First-principles data

We ran PET-OMAD-S (machine-learned potential) on SnSi5 (Imm2) and found that its conventional cell volume (Z = 2) is 264.3 Å³ and its volume per atom is 22.03 Å³.

When Si4Ge2CSn (P3m1) is calculated with PBEsol, the unit cell volume (Z = 1) is 156.3 Å³.

We ran r²SCAN+rVV10 on C8H10N4NiO6 (P21/c) and found that its conventional cell volume is 541.1 Å³ and its number of formula units Z is 2.

We ran HSE06 on Au3Li (Pm-3m) and found that its volume of the conventional unit cell (Z = 1) is 65.52 Å³ and its volume per atom is 16.38 Å³.

We ran PBEsol on half-Heusler ScAuSn (F-43m) and found that its cell volume is 264.6 Å³ and its number of atoms in the cell is 12.

When β-LiAg (Pm-3m) is calculated with PET-OMat-S (machine-learned potential), the cell volume V is 32.20 Å³ and the number of formula units Z is 1.

We ran r²SCANh on Hg3ZnTe4 (I-42m) and found that its volume of the conventional unit cell is 533.1 Å³ and its number of formula units Z is 2.

When In2O (Pn-3m) is calculated with r²SCAN+D4, the unit cell volume is 126.1 Å³ and the number of formula units Z is 2.

We ran PBEsol on Sr2PbHfO6 (Fm-3m) and found that its unit cell volume is 574.2 Å³ and its number of formula units Z is 4.

When GaTh5Se4 (I4/m) is calculated with r²SCAN+rVV10, the unit-cell volume (20 atoms) is 531.6 Å³ and the volume per atom is 26.58 Å³.

We ran r²SCAN on Rb2RuAs2 (Ibam) and found that its volume of the unit cell (Z = 4) is 638.0 Å³.

We ran MACE-MPA-0 (machine-learned potential) on Pb6STe5 (C2/m) and found that its unit cell volume (Z = 2) is 815.5 Å³.